Calculated properties

* LiBe2AlS4 (I-4): DFT (r2SCAN) magnetic moment 0.00 μB per formula unit
* Nb₂Se (P4/nmm, No. 129): vdW-DF-cx magnetic moment 0.00 μB per formula unit
* VMnIrRh (Pmmm): v2-sregTM (remark: doubtful) magnetic moment per formula unit 1.69 μB
* K₂O₆PaSb (Fm3̄m, No. 225): DFT (r2SCAN) total magnetic moment 0.00 μB/formula unit
* wadsleyite (dimagnesium silicate): DFT (r2SCAN) total spin moment 0.00 μB per formula unit
* TaRuCoAl (Pmmm): PBEsol+SOC (remark: another spin order may be lower) magnetic moment 0.62 μB per formula unit
* CuEuSb (P6₃/mmc, No. 194): DFT (r2SCAN) net magnetic moment 7.01 μB/formula unit
* Ti13Ta4O4N15 (P-3m1): DFT (r2SCAN) total spin moment 0.00 μB/formula unit